DFT results

| Formula | Space group | Theory | Result |
|---|---|---|---|
| hexagonal La2O3 | P-3m1 | PW91 | volume of the conventional unit cell 83.49 Å³; number of atoms in the cell 5 |
| In₂PSb | R3m, #160 | PW91 | volume of the conventional unit cell (hexagonal axes) 380.5 Å³; number of formula units Z 3 |